Calculated properties

- thiospinel CuIr2S4 in Fd-3m, #227: PBEsol, quasi-harmonic to first order PBEsol mean coefficient of linear thermal expansion (CLTE) between 300 and 1000 K 8.0 10⁻⁶/K, orientationally averaged linear TEC α at T = 300 K (GGA-PBEsol) 7.0 10⁻⁶/K, GGA-PBEsol mean Grüneisen coefficient at 300 K 1.20, PBEsol thermal pressure coefficient at 300 K 2.66 MPa/K
- alpha-IrSn4: PBEsol, quasi-harmonic to first order PBEsol mean coefficient of linear thermal expansion (CLTE) between 300 and 1000 K 11.2 10⁻⁶/K, orientationally averaged linear TEC α at T = 300 K (GGA-PBEsol) 10.9 10⁻⁶/K, GGA-PBEsol mean Grüneisen coefficient at 300 K 1.67, PBEsol thermal pressure coefficient at 300 K 2.95 MPa/K